Compound  Space group  Case  Functional  Remark  Result
monoclinic HgCd$_2$S$_3$  Cc, monoclinic  $\mathrm{Vac_{S}}$ defect, Wyckoff position 4a (0.37, 0.42, 0.12)  r2SCAN+rVV10 with HSE06 band edges  further charges may be stable  E(0/2+) - E$_{VBM}$ 0.83 eV; E$_{CBM}$ - E(0/2+) 0.69 eV
tetragonal TiCo$_4$Ge$_3$  I4/mmm, tetragonal  -  optB86b-vdW+SOC  -  magnetic moment 0.32 μB per atom
MgSc(CN2)N  R3m  -  r2SCAN meta-GGA  -  ε$_{elec}$ from r2SCAN 4.84
hexagonal silver cobalt oxide  P6$_3$/mmc, hexagonal  at a temperature of 600 K  r2SCAN+U  -  κ$_L$ along a in a single 100 nm grain 30 W/(m K); lattice thermal conductivity along the b axis within a single 100 nm grain 30 W/(m K); intragranular κ$_{lat}$ along the c axis (grain size 100 nm) 12 W/(m K)
orthorhombic Sr$_2$ZnS$_3$  Pnma, orthorhombic  at a temperature of 300 K  r2SCAN meta-GGA  -  lattice component of thermal conductivity (κ$_l$) 2.0 W/(m K); k$_L$ (no isotope scattering) 2.1 W/(m K); lattice thermal conductivity at a grain size of 100 nm 1.6 W/(m K); thermal diffusivity due to phonons 1.2 mm²/s; volumetric specific heat at constant volume 1.64 MJ/(m³ K); heat-capacity-weighted anharmonic phonon linewidth as a percentage of frequency 2.0
tetragonal TaPt$_2$  I4/mmm, tetragonal  -  PET-OMAD-S (machine-learned potential)  -  shear modulus (VRH average) 64.34 GPa; isotropic Young's modulus in the Voigt–Reuss–Hill (VRH) scheme 178.0 GPa; C$_{11}$ 300.0 GPa; C$_{12}$ 286.8 GPa; C$_{13}$ 165.3 GPa; C$_{33}$ 461.4 GPa
orthorhombic ScCoGa  Pnma, orthorhombic  -  r2SCAN meta-GGA  -  theoretical density 6.07 g/cm^3; formation energy with respect to competing phases 36 meV/atom; cohesive energy 4.34 eV/atom; Fermi-level density of states 0.65 per eV per atom
VFe3As4  Pm  -  r2SCAN meta-GGA  -  magnetization 0.30 T; spin polarisation at the Fermi level -58 %
Al4AsSb3  Pmm2  -  optB88-vdW  -  enthalpy of formation -0.31 eV/atom
triclinic NbS$_2$F$_2$  P-1, triclinic  (001) facet, outermost layer S, subsurface SF$_2$, from the bulk band edges  HSE06 hybrid DFT  -  surface ionisation energy 6.09 eV
monoclinic Cs$_3$RbTl$_2$Br$_6$  C2/m, monoclinic  -  r2SCAN+rVV10  -  VB1–VB2 splitting 0.01 eV
hexagonal PtTi$_4$N$_3$  P6$_3$/mmc, hexagonal  -  r2SCAN meta-GGA  -  theoretical density 8.03 g/cm^3; formation energy with respect to competing phases 32 meV/atom; cohesive energy 6.53 eV/atom; Fermi-level density of states 0.48 per eV per atom